Simulation summary

Q: What does DFT-r2SCAN give for UNH in R-3m?
A: The E above hull is 0.0 meV per atom, the cohesive energy (E_coh) is 5.36 eV/atom, the D(E_F) is 0.44 per eV per atom, the band-structure Sommerfeld coefficient γ_band is 3.09 mJ/(mol K²), the mass density is 10.7 g/cc and the spin-orbit-corrected formation energy per atom is -1.192 eV/atom.

Task: estimate the DFT-r2SCAN result for Ba2AgGa4Si3 in P-4m2.
Answer: E above hull 102 meV per atom, cohesive energy (E_coh) 3.54 eV/atom, D(E_F) 0.39 per eV per atom, band-structure Sommerfeld coefficient γ_band 9.1 mJ/(mol K²) and mass density 5.65 g/cc

Q: What does PET-OMAD-S (machine-learned potential) give for Sc2YN3 in P-3m1, trigonal?
A: The wavenumber of the lowest-lying optical phonon at the Brillouin zone centre (negative if imaginary) is 151.9 cm-1, the average linear CTE at 300 K is 8.839 ppm/K, the basal-plane linear expansion coefficient α_⊥ at 300 K is 10.57 ppm/K, the α_c at 300 K is 5.383 ppm/K, the Grüneisen parameter at 300 K is 1.860 and the isobaric heat capacity C_p at T = 300 K is 118.92 J/(mol K).

Q: What does DFT-r2SCAN give for LaPd5 in Cmmm, orthorhombic?
A: The E above hull is 61 meV per atom, the cohesive energy (E_coh) is 4.61 eV/atom, the D(E_F) is 0.38 per eV per atom, the band-structure Sommerfeld coefficient γ_band is 5.34 mJ/(mol K²) and the mass density is 10.7 g/cc.